{"formula": "PdLi₄", "sg": "Immm", "xc": "BEEF-vdW", "unit cell volume (Z = 2) [Å³]": 161.4}
{"formula": "Mg2Cd3S4Te", "sg": "R3m", "xc": "r2SCAN+rVV10", "conventional cell volume (hexagonal axes, 30 atoms) [Å³]": 779.3}
{"formula": "Cd2SeTe", "sg": "P-4m2", "xc": "DFT (PBEsol)", "unit-cell volume (4 atoms) [Å³]": 124.6}
{"formula": "BeNiO₃", "sg": "P6₃/m", "xc": "DFT (r2SCAN)", "conventional cell volume [Å³]": 93.30, "number of atoms in the cell": 10, "volume per atom [Å³]": 9.330}